formula  symmetry  method  remark  result
vanadium(IV) selenide  P63mc, No. 186  DFT (PBEsol)  another spin order may be lower  total spin moment 0.78 μB/formula unit
TiNb3Al8  I4/mmm  r2SCAN meta-GGA  the magnetic order is undecided  magnetic moment 0.38 μB/formula unit
Fe2Ga3  P-3m1, No. 164  HSEsol  other calculations of this phase find no net moment  total spin moment 4.84 μB per formula unit
CoFe2Ni  Pmmm, No. 47  DFT (PBE)  -  total magnetic moment 7.43 μB/formula unit